Calculated properties

Fm-3m Ir(110) on Fm-3m Rh2P(110) | r²SCAN+rVV10 | work of separation per unit area: 4.68 J m-2 | minimum distance across the interface d_min: 2.38 Å | interfacial contact potential: 0.118 eV
cubic Ir(110) deposited on orthorhombic InSbS3(001) | r²SCAN+rVV10 (remark: this method failed a lab check: work of separation) | work of separation per unit area: 2.10 J m-2